Computed values

Crystal, Symmetry, Functional, Result
BaCuZn2, No. 166, HSE06, "unit cell volume (hexagonal axes, 12 atoms) 294.6 Å³"
spinel Y2MgTe4, -, r2SCAN+rVV10, unit cell volume 1945 Å³; number of formula units Z 8; volume per atom 34.74 Å³
GaAlSb2, No. 115, PBE+D3(BJ), unit cell volume 115.5 Å³; number of formula units Z 1
Mg25Al2O28, No. 166, r2SCAN, unit cell volume (hexagonal axes) 1563 Å³; number of atoms in the cell 165; volume per atom 9.470 Å³
Zr2NbVO8F2, No. 8, PET-OMAD-S (machine-learned potential), unit cell volume (Z = 2) 392.7 Å³
K4(C4H4O6)2·H2O, No. 5, r2SCAN+rVV10, unit cell volume 753.9 Å³; number of formula units Z 2
Ba2HfZrO6, Fm-3m, r2SCAN, unit cell volume 586.3 Å³; number of atoms in the cell 40
LaYbTi2O6, No. 123, PBE, unit cell volume (Z = 1) 119.1 Å³